Simulation summary

| Compound | Space group | Theory | Result |
|---|---|---|---|
| LaRhSiN | P4/nmm | r²SCAN | conventional cell volume (8 atoms) 131.4 Å³ |
| TiNb2Mo5 | I4/mmm | r²SCAN | conventional cell volume (Z = 2) 258.0 Å³ |